Computed values

Q: What does r²SCAN+U give for Ca3Cr2O7 [Cmc21]?
A: The CV at 50 K is 25 J/(mol K), the CV at 100 K is 89 J/(mol K), the CV at 200 K is 185 J/(mol K), the CV at 298 K is 233 J/(mol K), the CV at 600 K is 280 J/(mol K) and the CV at 1000 K is 292 J/(mol K).

Q: What does r²SCAN give for ZrNi₄B [P6/mmm]?
A: The E_hull is 31 meV per atom, the cohesive energy of the solid is 5.52 eV atom⁻¹, the DOS at the Fermi level is 0.51 per eV per atom, the bare linear specific-heat coefficient γb is 7.20 mJ/(mol K²) and the ρ is 8.13 g/cm³.

Q: What does r²SCAN give for MgTiIrIn [P4mm]?
A: The E_hull is 18 meV per atom, the cohesive energy of the solid is 4.52 eV atom⁻¹, the DOS at the Fermi level is 0.14 per eV per atom, the bare linear specific-heat coefficient γb is 1.32 mJ/(mol K²), the ρ is 8.88 g/cm³ and the formation energy with SOC is -0.527 eV atom⁻¹.

Q: What does PBEsol+DMFT give for CoNi₂Ga [P4/mmm]?
A: The electronic heat capacity coefficient is 44.92 mJ/(mol K²).

Q: What does PBEsol+DMFT give for Ti₂Ag [I4/mmm] (-1% uniaxial strain along [100])?
A: The electronic heat capacity coefficient is 5.454 mJ/(mol K²).

Q: What does PBEsol give for Sc₂RuCo [P4/mmm]?
A: The lowest optical-branch frequency at the BZ center (negative for an imaginary mode) is 146.6 cm-1, the αV/3 (300 K) is 9.348 10⁻⁶/K, the linear thermal expansion coefficient perpendicular to the c axis at 300 K is 9.636 10⁻⁶/K, the CTE ∥ c at 300 K is 8.772 10⁻⁶/K, the average Grüneisen parameter at 300 K is 1.568 and the isobaric heat capacity at 300 K is 95.68 J/(mol K).

Task: estimate the PBEsol+DMFT result for VSiGe [P3₁12].
Answer: electronic heat capacity coefficient 7.221 mJ/(mol K²)

Task: estimate the r²SCAN result for Sr₃Ce₂PaN₆ [C2/m].
Answer: E_hull 0.0 meV per atom, cohesive energy of the solid 5.54 eV atom⁻¹, DOS at the Fermi level 0.63 per eV per atom, bare linear specific-heat coefficient γb 17.9 mJ/(mol K²), ρ 6.88 g/cm³ and formation energy with SOC -1.512 eV atom⁻¹